DFT results

crystal	space group	system	functional	result
intermetallic TiCo6Ga	P4/mmm	-	r2SCAN	E_form -0.10 eV per atom
CuSeO4	P2_1/m	(001) face, terminated by O (out of SeO), with Se (out of SeO) and 2 O beneath, from the bulk band edges	HSE06	surface ionisation energy 10.66 eV
intermetallic Ru2InSn	Fm-3m	-	r2SCAN	density of states at the Fermi energy 0.32 per eV per atom
Ba3Sc4O9 (barium scandium oxide)	R-3m	-	r2SCAN0	calculated band gap 6.05 eV